{"compound": "Mg2InBi2", "space_group": "P2_1/m", "method": "r2SCAN+rVV10", "states at the Fermi level [per eV per atom]": 0.27}
{"compound": "V2Cr3", "space_group": "I4/mmm", "method": "r²SCAN", "states at the Fermi level [per eV per atom]": 0.77}
{"compound": "Zr11Fe4Zn9", "space_group": "Cmmm", "method": "r²SCAN", "states at the Fermi level [per eV per atom]": 0.50}
{"compound": "Y2HfCo", "space_group": "Pnma", "method": "r²SCAN", "states at the Fermi level [per eV per atom]": 1.06}
{"compound": "V2MnRh9", "space_group": "P4/mmm", "method": "r²SCAN", "states at the Fermi level [per eV per atom]": 0.75}
{"compound": "MnRhTeO6", "space_group": "P-31c", "method": "r2SCAN+U", "states at the Fermi level [per eV per atom]": 0.34}
{"compound": "ZrFeSi2", "space_group": "Cmce", "method": "r²SCAN", "states at the Fermi level [per eV per atom]": 0.46}
{"compound": "Hf2Mn", "space_group": "P-3m1", "method": "r²SCAN", "states at the Fermi level [per eV per atom]": 0.38}